First-principles data

1T-germanium(IV) sulfide (space group No. 164) | strained cells' levels (r²SCAN, without spin-orbit coupling) | CBM deformation potential E_def: 2.7 eV
BaVO6P (space group No. 14), electrons as charge carriers | HSE06 + SOC (remark: The electrons are so heavy that they may hop rather than move in bands, which the calculation assumes) | thermopower S with 1e+18 carriers/cm³ at 300 K: -721 μV/K | thermopower S with 1e+19 carriers/cm³ at 300 K: -523 μV/K | thermopower S with 1e+20 carriers/cm³ at 300 K: -325 μV/K | thermopower S with 1e+21 carriers/cm³ at 300 K: -130 μV/K
Pt2Y7S2 (space group No. 44) | r²SCAN | average Bader volume of Y: 18.8 Å3 | average Bader volume of Pt: 39.2 Å3 | average Bader volume of S: 29.0 Å3
AuNiZr2 (space group No. 38) | r²SCAN (remark: metallic, and in good metals electrons carry most of the heat) | Pugh ratio (K/G): 4.49 | P-wave velocity V_P: 4.41 km/s | transverse elastic wave velocity v_t: 1.83 km/s | average sound speed v_avg: 2.07 km/s | T_Debye: 232 K | minimum lattice thermal conductivity κ_min: 0.64 W m-1 K-1